Simulation summary

[r2SCAN] YCuSeS in P3m1: Kurtz–Perry effective second-harmonic generation coefficient dKP = 24.0 pm/V, max. d_SHG (all polarizations parallel) = 54.0 pm/V, Miller coefficient = 0.067 pm/V
[r2SCAN with HSE06 band edges] Lu6WO12 in R-3, Zr on Lu's site (remark: further charges may be stable): ε(0/+) − Ev = 3.22 eV, Ec − ε(0/+) = 1.10 eV
[r2SCAN+rVV10] C22H12N6NiS4 in P-1: splitting between the top valence band and the next same-spin band = 0.26 eV
[PBEsol] C15 Co2Nb, Zr atom occupying a Co lattice site (Zr(Co)), 25% Zr doping: DOS near EF (about ±0.4 eV) = 1.250 states/eV per atom
[r2SCAN+U] MgMnO5P in Cc: specific heat capacity at constant volume cV (T = 298 K) = 0.705 J/(g K)
[r2SCAN+rVV10] C11H12Cl2N2S2 in Fdd2: conduction-band effective mass = 9.70 m0
[r2SCAN] Pr2Mn3Sb4S12 in P-1: conduction-band effective mass = 0.64 m0
[r2SCAN+D3(BJ)] IrK2O4 in C2/m: calculated energy gap = 0.00 eV
[optPBE-vdW] NiYGe2 in Cmcm, (001)-oriented surface, 8.3 Å slab: DOS near EF (about ±0.2 eV) = 0.476 states/eV per atom
[r2SCAN+rVV10] Ca2PBr in R-3m: calculated direct gap Eg^dir = 2.11 eV
[r2SCAN] InGaPSb in Pmm2, +3% biaxial strain in the (100) plane: lowest optical-branch frequency at the BZ center (negative for an imaginary mode) = 63.55 cm⁻¹, average κL at 300 K = 16.27 W/(m K), isotropic average of the lattice thermal conductivity tensor at 300 K in the absence of isotopic disorder = 16.51 W/(m K)
[r2SCAN+rVV10 with HSE06 band edges] Mg2K2AsP in P4mm, P-on-As antisite defect (P(As)), at the chemical potential limit most favorable to the defect: defect formation energy at mid-gap = 0.02 eV